{"formula": "SnGe₄O₉", "sg": "C2, no. 5", "case": "(100) facet", "xc": "DFT (r2SCAN)", "surface ionization energy [eV]": 6.35}
{"formula": "Ca₂LaPt₂PdGa₃", "sg": "Amm2, no. 38", "xc": "DFT (PBEsol)", "D(E) averaged from about 0.2 eV below to about 0.2 eV above EF [states/eV per atom]": 0.547}
{"formula": "Ga₃AlSbP₃", "sg": "Pm, no. 6", "xc": "HISS", "calculated band gap Eg [eV]": 1.20}
{"formula": "BaGaN", "sg": "Cmcm", "xc": "DFT (r2SCAN)", "remark": "metallic, and in good metals electrons carry most of the heat", "bulk/shear modulus ratio": 2.00, "speed of longitudinal sound waves [km s⁻¹]": 4.13, "vt [km s⁻¹]": 2.26, "mean sound velocity vm [km s⁻¹]": 2.52, "Debye temperature TD [K]": 265, "minimum lattice thermal conductivity κ_min [W/m-K]": 0.60}
{"formula": "Ge4S2SeTe", "sg": "Cm", "xc": "DFT (LDA)", "Debye temperature from elastic wave velocities [K]": 256.2}
{"formula": "Ba₂CuAlF₉", "sg": "P2₁, no. 4", "xc": "r2SCAN+U", "shortest Al–F bond length [Å]": 1.75, "shortest Cu–F bond length [Å]": 1.85, "shortest Ba–F bond length [Å]": 2.61}
{"formula": "K₂LiAs₃O₉", "sg": "Pn-3, no. 201", "xc": "DFT (r2SCAN)", "enthalpy of formation [eV per atom]": -1.58}
{"formula": "LaFe₃", "sg": "R-3m, no. 166", "xc": "DFT (r2SCAN)", "compression modulus [GPa]": 82}